Computed values

InNbO3 in R3m by r2SCAN -> volume of the conventional unit cell (hexagonal axes, Z = 3) 205.8 Å³
ScAg5As in P4/mmm by PBEsol -> volume of the conventional unit cell (7 atoms) 130.3 Å³, volume per atom 18.62 Å³
Cs2GeCl6 in Fm-3m by PET-MAD-S 1.6+D3(BJ) (machine-learned potential) -> volume of the conventional unit cell (Z = 4) 1057 Å³
Cu2WS2Se2 in Fmm2 by PBE+D3(BJ) -> volume of the conventional unit cell 606.1 Å³, number of formula units Z 4
SrMo2SnAs6 in P-1 by r2SCAN -> volume of the conventional unit cell (Z = 8) 1722 Å³
Al4AsN3 in P-43m by PET-OMAD-S (machine-learned potential) -> volume of the conventional unit cell (8 atoms) 104.6 Å³, volume per atom 13.07 Å³
IrGe in Pnma by SCAN -> volume of the conventional unit cell (Z = 4) 122.7 Å³, volume per atom 15.34 Å³
Sr2ZrSnO6 in Fm-3m by PBEsol -> volume of the conventional unit cell 548.2 Å³, number of atoms in the cell 40
PdNiF6 in R-3 by PBEsol -> volume of the conventional unit cell (hexagonal axes, Z = 3) 280.5 Å³
MgNi2O3 in C2/m by HSE06 -> volume of the conventional unit cell 109.6 Å³, number of formula units Z 2
Na2SrSnBr6 in R3 by PBEsol -> volume of the conventional unit cell (hexagonal axes) 975.8 Å³, number of atoms in the cell 30
Sr4Au in P2/m by PET-OMat-S (machine-learned potential) -> volume of the conventional unit cell (5 atoms) 241.9 Å³, volume per atom 48.38 Å³